Simulation summary

1. Ta(100)/ML ZrS₂ junction: r2SCAN+rVV10 (remark: the sheet didn't stay whole) ideal work of separation (unrelaxed) 3.183 J/m², vertical separation d_z at the interface 1.748 Å, work function Φ of the contact 3.970 eV, vacuum level change (sheet-covered minus bare surface) 1.247 eV
2. Ru(0001)/ML phosphorene junction: r2SCAN+rVV10 (remark: the sheet didn't stay whole) ideal work of separation (unrelaxed) 3.66 J/m², vertical separation d_z at the interface 1.98 Å, work function Φ of the contact 5.15 eV, vacuum level change (sheet-covered minus bare surface) -0.664 eV
3. ZrSiS/ML MoSi₂N₄ junction: r2SCAN+rVV10 ideal work of separation (unrelaxed) 0.313 J/m², vertical separation d_z at the interface 3.27 Å, work function Φ of the contact 4.84 eV, vacuum level change (sheet-covered minus bare surface) -0.0809 eV
4. Pb(100)/ML phosphorene junction: r2SCAN+rVV10 ideal work of separation (unrelaxed) 0.450 J/m², vertical separation d_z at the interface 3.193 Å, work function Φ of the contact 3.962 eV, vacuum level change (sheet-covered minus bare surface) 0.458 eV